Computed values

Crystal & Symmetry & Case & Functional & Remark & Result \\
\hline
C7H11N3O2S & P-1 & - & r²SCAN+rVV10 & - & hole mass (at 5° from [1−11]) 1.6 m_e; hole mass (at 20° from [1−1−1]) 15 m_e \\
Y3PtAl5 & P-62m & - & DFT (r2SCAN) & - & formation energy -0.80 eV per atom \\
La4Zr3O12 & P1 & La monovacancy, site 1a: 0.1 0.27 0.57 & r²SCAN with HSE06 band edges & further charges may be stable & zero phonon line (electron capture at charge -1) 3.13 eV; relaxation energy (electron capture at charge -1) 3.11 eV \\
CaLaAg2O4 & P4/mmm & - & DFT-PBEsol & - & density 6.76 g/cm³; energy above competing phases 207 meV/atom; states at Fermi level 0.12 per eV per atom \\
Ag2AlGeSe4 & I-4 & - & r²SCAN+rVV10 & - & log moment slope with log volume 1.96; hydrostatic bulk modulus 55.3 GPa \\
SrBi2Cu2O4Te2 & I4/mmm & - & r²SCAN+rVV10 & - & field gradient Vzz (O) 9.11 ×10²¹ V/m²; field gradient's asymmetry (O) 0.85; quadrupole coupling size (O) 5.64 MHz; highest NQR line (O) 1.53 MHz; field gradient Vzz (Te) -22.2 ×10²¹ V/m²; field gradient's asymmetry (Te) 0.00 \\
CsCl-type PdAl & - & Cd incorporated on the Pd sublattice, 1 of 16 replaced & AM05 & doubtful: it includes the strain energy of another functional's geometry & substitution energy 2.31 eV \\
BiRu2O6 & P-31m & j: 0.31, double counting: following, bands: pbesol, kelvin: 600 & PBEsol+DMFT at 600 K with J = 0.31 eV & - & magnetic ions' share of the states at the poorer edge of the gap by DMFT, taken as 0 if there is no gap or a wide band sets it 0.00 % \\
dihafnium nitride (Hf2N) & P-3m1 & (11-20) face, slab thickness = 14.4 Å & hybrid DFT (HSE06) & doubtful: it includes the strain energy of another functional's geometry & surface energy 2.33 J/m² \\
Pd3Sn(100) on top of BaB2O4(11-20) & - & - & r²SCAN+rVV10 with HSE06 band edges & this method failed a lab check: a barrier's change between two metals on one substrate & electron barrier 3.05 eV; hole barrier 3.68 eV \\
GST-124 (GeSb2Te4) & Pbam & isolated sheet, 1-layer slab & rev-vdW-DF2 & - & cleavage energy 0.40 J/m² \\
InSb2S4Cl & C2/m & Mn on In's site & hybrid DFT (HSE06) & - & transition level above valence band (+1/0) 0.31 eV; transition level below conduction band (+1/0) 1.89 eV; transition level above valence band (0/-1) 0.60 eV; transition level below conduction band (0/-1) 1.60 eV \\
Zr2NiGe2 & C2/m & - & DFT (r2SCAN) & - & lattice constant a 9.902 Å; lattice constant b 3.956 Å; lattice constant c 9.700 Å \\
Na4Fe2O5 (10-2) & P21/c & terminated by O over Na, from the bulk band edges & hybrid DFT (HSE06) & - & surface ionization energy 5.57 eV \\
Y2CuInS4 & Cmcm & electrons & HSE06 + spin-orbit coupling & - & Seebeck coefficient at 900 K (doping 1e+18 per cm³) -640 μV/K; Seebeck coefficient at 900 K (doping 1e+19 per cm³) -442 μV/K; Seebeck coefficient at 900 K (doping 1e+20 per cm³) -248 μV/K; Seebeck coefficient at 900 K (doping 1e+21 per cm³) -72 μV/K \\
lanthanum indium oxide (LaInO3) & P63cm & - & DFT (r2SCAN) & - & field gradient Vzz (In) -16.8 ×10²¹ V/m²; field gradient's asymmetry (In) 0.04; quadrupole coupling size (In) 314 MHz; highest NQR line (In) 52.4 MHz \\
lead disulfide (PbS2) & Pnnm & - & DFT-PBEsol & - & lowest optical phonon at the zone centre (negative if imaginary) -48.46 cm⁻¹ \\
Y2RhSi3 & Fmmm & - & DFT (r2SCAN) & - & interband ε2 (3 eV) 15; interband ε2 (5 eV) 8.8 \\
Ba2MgThSe5 & Cmc21 & - & r²SCAN+rVV10 & - & mean Bader charge (Ba) 1.45 e; mean Bader charge (Mg) 1.65 e; mean Bader charge (Th) 2.23 e; mean Bader charge (Se) -1.36 e \\
Ba5Ta4O15 & P-3m1 & - & DFT (r2SCAN) & - & energy above hull 0.0 meV/atom; cohesive energy 6.84 eV/atom; density 7.94 g/cm³; formation energy with spin-orbit coupling -3.312 eV/atom \\
Al2CS & P-4m2 & +2.25% shear strain between [001] and [110] & DFT (r2SCAN) & - & mean distance to the nearest neighbour 2.061 Å; shortest distance from S to its first shell of neighbours 2.333 Å; longest distance from S to its first shell of neighbours 2.360 Å \\
Ca5SnSe6 & C2/m & - & r²SCAN+rVV10 & - & electrons per atom (filled shells, Sn 5s) 1.9; band centre from the valence band top (filled shells, Sn 5s) -5.04 eV; electrons per atom (filled shells, Sn 5p) 1.7; electrons per atom (filled shells, Se 4p) 5.3; band centre from the valence band top (filled shells, Se 4p) -2.15 eV \\
yttrium sesquioxide (Y2O3) & R-3c & - & DFT (r2SCAN) & - & elastic constant (C11) 271 GPa; elastic constant (C12) 135 GPa; elastic constant (C13) 94.7 GPa; elastic constant (C33) 182 GPa; elastic constant (C44) 68.0 GPa; elastic constant (C14) 8.6 GPa \\
BiIrBr6 & C2 & - & r²SCAN+rVV10 & - & formation energy -0.57 eV per atom \\
NiIrSb & P4/nmm & - & DFT (r2SCAN) & - & interband ε2 (0.5 eV) 21; interband ε2 (0.75 eV) 34; interband ε2 (1 eV) 44; interband ε2 (1.25 eV) 32; interband ε2 (1.5 eV) 25; interband ε2 (2 eV) 21 \\
Cs2Rb2CdAs2 & R-3m & - & r²SCAN+rVV10 & - & energy above hull 0.0 meV/atom; cohesive energy 2.06 eV/atom; density 3.72 g/cm³ \\
ZnO–MgxZn1−xO (x = 0.125) heterointerface, coherently strained to (0001)-oriented ZnO & - & - & HSE06 + spin-orbit coupling & - & electron barrier from the first layer into the second 0.167 eV; calculated first layer's gap 2.47 eV; calculated second layer's gap 2.74 eV \\
Dy3CoAlS7 & P63 & - & DFT (r2SCAN) & - & field gradient Vzz (Co) -9.89 ×10²¹ V/m²; field gradient's asymmetry (Co) 0.30; quadrupole coupling size (Co) 100 MHz; highest NQR line (Co) 21.3 MHz; field gradient Vzz (Al) -0.21 ×10²¹ V/m²; field gradient's asymmetry (Al) 0.10 \\
CaAlAs & Pnma & - & DFT (r2SCAN) & - & electrons per atom (filled shells, Al 3p) 2.3; electrons per atom (filled shells, As 4s) 1.6; band centre from the Fermi level (filled shells, As 4s) -11.58 eV; electrons per atom (filled shells, As 4p) 4.4; band centre from the Fermi level (filled shells, As 4p) -3.23 eV \\
orthorhombic TiNiSi (210) & Pnma & spin polarization neglected & DFT (r2SCAN) & - & work function 4.61 eV \\
Y2CoRuGa & Imm2 & - & r²SCAN + spin-orbit coupling & - & spin magnetisation 0.18 T \\
Ti2Zn3In3 & Pmmm & - & DFT (r2SCAN) & - & shear modulus 60.0 GPa; Young's modulus 150 GPa; Poisson ratio 0.25; density 7.54 g/cm³; hydrostatic bulk modulus 98.8 GPa; universal anisotropy index 0.01 \\